{"formula": "PbLaS", "sg": "P4/nmm", "xc": "r2SCAN+rVV10", "volume of the conventional unit cell (Z = 2) [Å³]": 165.5}
{"formula": "GeSb4STe6", "sg": "P-3m1", "xc": "rVV10", "cell volume V (12 atoms) [Å³]": 382.1, "volume per atom [Å³]": 31.84}
{"formula": "CoAgCu", "sg": "P3m1", "xc": "EAM (force field)", "remark": "not the ground state", "unit-cell volume [Å³]": 41.08, "number of formula units Z": 1}
{"formula": "Be4Si3CN8", "sg": "C2", "xc": "SG4", "unit-cell volume (Z = 2) [Å³]": 247.6}
{"formula": "MnNi3Ge2", "sg": "P6_3/mmc", "xc": "r²SCAN", "unit cell volume [Å³]": 148.6, "number of atoms in the cell": 12, "volume per atom [Å³]": 12.38}
{"formula": "As2S3", "sg": "Pnma", "xc": "PET-OMat-S+D3(BJ) (machine-learned potential)", "unit-cell volume (Z = 4) [Å³]": 420.6}
{"formula": "C32H24Cl2Cu2N4O6", "sg": "P-1", "xc": "r2SCAN+rVV10", "conventional cell volume (70 atoms) [Å³]": 699.3}
{"formula": "La2Be2GeO7", "sg": "P-42_1m", "xc": "r²SCAN", "cell volume [Å³]": 292.8, "number of formula units Z": 2}